Calculated properties

Within r2SCAN meta-GGA, a (001)-oriented surface of CaLiSi2 (Pnma) (terminated by Si over Ca) is found to have a specific surface energy of 0.79 J/m^2.
Within r2SCAN meta-GGA, the (11-28) surface of Th2NiP2 (P63/mmc) (no spin) is found to have a specific surface energy of 1.56 J/m^2.
A (11-20)-oriented surface of Mo3NiRu2 (P-6m2) (8.2 Å thick) was studied in MACE-MPA-0 (machine-learned potential), where its specific surface energy equals 2.68 J/m^2.
Within r²SCAN+U, a (20-3)-oriented surface of CuKO2 (C2/m) (remark: perhaps lowered by a distortion) is found to have a specific surface energy of 0.40 J/m^2.